Calculated properties

Task: estimate the r²SCAN+rVV10 result for monoclinic TlPmSiS4 [P21/m, #11] (remark: 4f levels left out).
Answer: hull distance 0.0 meV/atom, density ρ 4.88 g/cc and spin-orbit-corrected formation energy per atom -1.350 eV per atom

Task: estimate the r²SCAN+rVV10 result for CsNa2I3 [Immm].
Answer: conduction-band effective mass 0.34 m_e

Q: What does r²SCAN+rVV10 give for Ba4GeI4 [C2/m]?
A: The electron effective mass along the b axis is 0.32 m_e, the electron effective mass me* at 4° to [10−1] is 0.42 m_e and the electron effective mass me* at 21° from the (001) normal is 1.3 m_e.

Q: What does GGA-PBEsol give for orthorhombic intermetallic Nb5Cu [Cmmm, #65]?
A: The frequency of the lowest Γ-point optical mode (negative values denote imaginary frequencies) is 111.1 cm^-1.

Task: estimate the r²SCAN+rVV10 with HSE06 band edges result for Zr5Ge3 (10-10) on top of ScPtSb (110) (remark: this method failed a lab check: a barrier's change between two metals on one substrate).
Answer: φBn 0.911 eV and φBp -0.134 eV

Q: What does r²SCAN+rVV10 give for a-Nb0.51Ta0.17Ti0.12Te0.2O2.34 (remark: a learned potential made the glass)?
A: The density ρ is 5.12 g/cc.

Task: estimate the r²SCAN result for monoclinic strontium platinum tin oxide Sr2PtSnO6 [P21/c, #14].
Answer: Sr RMS displacement per axis at 0 K 0.040 Å, Pt RMS displacement per axis at 0 K 0.024 Å, Sn RMS displacement per axis at 0 K 0.029 Å and O RMS displacement per axis at 0 K 0.059 Å

Task: estimate the r²SCAN+U result for orthorhombic manganese tantalum niobium oxide MnTaNbO6 [P21212, #18].
Answer: hull distance 0.0 meV/atom, density ρ 6.63 g/cc and spin-orbit-corrected formation energy per atom -2.930 eV per atom

Task: estimate the r²SCAN result for orthorhombic indium tin molybdenum oxide In2SnMoO8 [Cmmm, #65].
Answer: modulus of rigidity (G) 77.7 GPa, Young's modulus 205 GPa, Poisson's ratio (μ) 0.32, density ρ 6.43 g/cc, bulk modulus (K) 178 GPa and universal elastic anisotropy (AU) 2.3

Task: estimate the r²SCAN result for hexagonal Hf6SiBi2 [P-62m, #189].
Answer: Hf 5d electron count per atom (filled states) 3.2, barycentre of the filled part of the Hf 5d band referenced to the Fermi energy -2.30 eV, Si 3p electron count per atom (filled states) 2.9, barycentre of the filled part of the Si 3p band referenced to the Fermi energy -3.80 eV, Bi 6s electron count per atom (filled states) 1.5 and barycentre of the filled part of the Bi 6s band referenced to the Fermi energy -12.48 eV

Q: What does r²SCAN+rVV10 give for the 121Sb Mössbauer spectrum of orthorhombic potassium gold bismuth antimonide K4Au2BiSb [Amm2, #38]?
A: The chemical isomer shift of antimony with respect to InSb is 0.97 mm/s, the signed quadrupole coupling constant (QCC) of Sb is 6.55 mm/s, the Vzz at the Sb nucleus is -15.0 ×10²¹ V/m² and the η of the EFG at Sb is 0.14.

Task: estimate the PBEsol+DMFT result for LaNiCuSi2 [P4/nmm].
Answer: long-time d-shell moment in the paramagnet (maximum over sites) 0.049 Bohr magnetons, maximum equal-time d-shell moment 0.992 Bohr magnetons and mass enhancement m*/m 1.062

Q: What does r²SCAN+rVV10 give for a-Si–C (49 at.% Si and 51 at.% C, ρ = 2.469 g/cm³) (remark: a learned potential made the glass; the glass is under strong stress)?
A: The Cahill-Pohl minimum thermal conductivity at 300 K is 1.5 W/(m K), the Cahill–Pohl κ_min in the high-temperature limit is 2.2 W/(m K), the longitudinal speed of sound is 9.72 km/s and the transverse speed of sound is 6.33 km/s.

Q: What does r²SCAN give for half-Heusler titanium cobalt antimonide?
A: The orientationally averaged static dielectric constant ε(0) is 29.4, the mean polar phonon frequency is 41 meV and the mean phonon frequency is 26 meV.

Q: What does GGA-PBEsol give for YAgAu2 [P4/mmm]?
A: The electronic DOS in a window of about ±0.2 eV centered on the Fermi energy is 0.610 states/eV per atom, the mean Fermi velocity ⟨vF⟩ is 5.721 10⁵ m/s, the G_VRH is 22.44 GPa, the E_Hill is 62.92 GPa, the single-crystal elastic constant C11 is 133.8 GPa and the single-crystal elastic constant C12 is 87.32 GPa.

Q: What does r²SCAN give for tetragonal sodium copper telluride NaCuTe2 [P4/nmm, #129]?
A: The density ρ is 5.48 g/cc, the energy relative to competing phases is 35 meV/atom, the cohesive energy per atom is 2.83 eV per atom and the density of states at the Fermi level is 0.37 per eV per atom.

Q: What does r²SCAN + SOC give for CB electrons in hexagonal calcium cadmium germanide CaCdGe [P-62m, #189] (remark: The undoped crystal's own electrons and holes change the coefficient by 10 μV/K or more up to 10²⁰ per cm³ at 300 K, up to 10²⁰ at 600 K and up to 10²⁰ at 900 K, and the second set's often at heavier doping and lower temperature too. Those values hang on the overlap, and on giving electrons and holes the same relaxation time. r2SCAN can close a real gap. HSE06 gives these bands no gap)?
A: The (S²σ/τ)_max at T = 300 K is 34 ×10¹⁰ W/(m K² s), the (S²σ/τ)_max at T = 600 K is 70 ×10¹⁰ W/(m K² s) and the (S²σ/τ)_max at T = 900 K is 92 ×10¹⁰ W/(m K² s).

Q: What does HSE give for monoclinic Al3BNP3 [Cm, #8] (+2% (010) biaxial strain, out-of-plane dimension fixed)?
A: The calculated direct band gap is 0.751 eV and the median optical excitation energy is 5.694 eV.

Q: What does r²SCAN with HSE06 band edges give for crystalline IrMo on amorphous HfO2 with 4.5 O/nm² between them (remark: a learned potential made the glass; doubtful)?
A: The φBp is 3.114 eV.

Task: estimate the HSE result for monoclinic magnesium cadmium zinc oxide Mg2CdZnO4 [Cm, #8].
Answer: calculated band gap 2.96 eV

Q: What does r²SCAN give for VAl [Cmmm]?
A: The magnetic moment per atom is 0.00 μ_B/atom.

Task: estimate the r²SCAN result for AlPS4 [I-4].
Answer: density ρ 2.26 g/cc, energy relative to competing phases 15 meV/atom and cohesive energy per atom 3.82 eV per atom

Task: estimate the r²SCAN+SOC result for trigonal InGa3PSb3 [P3m1, #156].
Answer: ΔHf -0.19 eV per atom

Task: estimate the r²SCAN result for triclinic mercuric tellurite [P-1, #2].
Answer: m*h (8° off [101]) 0.92 m_e, m*h (4° off [10−1]) 2.0 m_e and hole effective mass along b* 42 m_e